{"formula": "crystalline Nb₃MoN₄ on top of a-ZrO₂, interfacial oxygen 2 nm⁻²", "xc": "r2SCAN", "remark": "a learned potential made the glass; this method failed its lab check", "effective work function [eV]": 4.227}